Computed values

- Ga7Ti (Fm-3m): PBEsol+DMFT electronic heat capacity coefficient γ 10.352 mJ/(mol K²)
- Ti5Al2CN2 (R-3m): PBEsol+DMFT electronic heat capacity coefficient γ 12.19 mJ/(mol K²)
- Co3IrGeSi3 (R3): PBEsol+DMFT electronic heat capacity coefficient γ 3.912 mJ/(mol K²)
- VW3Hf2C6 (P3m1): PBEsol+DMFT electronic heat capacity coefficient γ 11.10 mJ/(mol K²)
- GaV3C (Cmcm): r2SCAN, harmonic, at constant volume harmonic heat capacity at 298 K by r2SCAN 100.5 J/(mol K)
- RhCuSrSb2 (P4/nmm): PBEsol+DMFT electronic heat capacity coefficient γ 5.645 mJ/(mol K²)
- ZrTiRh6 (P63/mmc): r²SCAN energy above hull 48 meV/atom, cohesive energy 6.03 eV/atom, states at Fermi level 0.98 per eV per atom, unenhanced Sommerfeld coefficient 18.56 mJ/(mol K²), density 10.76 g/cm³
- PuSmSbI2 (P3m1): r2SCAN+rVV10 (remark: 4f levels left out) energy above hull 5 meV/atom, states at Fermi level 0.47 per eV per atom, unenhanced Sommerfeld coefficient 5.50 mJ/(mol K²), density 7.06 g/cm³, net moment without 4f moments 5.71 μB per formula unit
- Bi3Al2GaInAs (Cm): a learned potential, harmonic, on a structure that the potential relaxed and DFT didn't ratio of the lowest phonon gap's upper edge to its lower (1 if there is no gap) by a learned potential 1.1, zero-point energy by a learned potential 28.2 meV per atom, vibrational entropy at 298 K by a learned potential 319.2 J/(mol K)
- U2OsAl3 (P63/mmc): r²SCAN energy above hull 0.0 meV/atom, cohesive energy 5.37 eV/atom, states at Fermi level 0.83 per eV per atom, unenhanced Sommerfeld coefficient 11.76 mJ/(mol K²), density 10.97 g/cm³, formation energy with spin-orbit coupling -0.423 eV/atom; vs observed: density = 11.65 g/cm³ (MgZn2 type (C14), X-ray density)
- Ga3PdBa3 (Cmcm): r²SCAN energy above hull 92 meV/atom, cohesive energy 3.16 eV/atom, states at Fermi level 0.65 per eV per atom, unenhanced Sommerfeld coefficient 10.78 mJ/(mol K²), density 5.80 g/cm³
- RhNi2Ag3O6 (C2/m): r2SCAN+U energy above hull 91 meV/atom, states at Fermi level 0.34 per eV per atom, unenhanced Sommerfeld coefficient 9.6 mJ/(mol K²), density 7.82 g/cm³